{"compound": "ZrV3Co4Ge4", "space_group": "Pm, #6", "method": "N12", "conventional cell volume (Z = 1) [Å³]": 156.8}
{"compound": "ordered Al0.5Ga1.5S2Se", "space_group": "Cm, #8", "method": "DFT-PBEsol", "conventional cell volume (20 atoms) [Å³]": 489.8}
{"compound": "In2Ga3NAs4", "space_group": "R3m, #160", "method": "DFT-PBEsol", "conventional cell volume (hexagonal axes, 30 atoms) [Å³]": 663.9}
{"compound": "TaPt4", "space_group": "I4/m, #87", "method": "DFT (r2SCAN)", "conventional cell volume [Å³]": 155.8, "number of atoms in the cell": 10}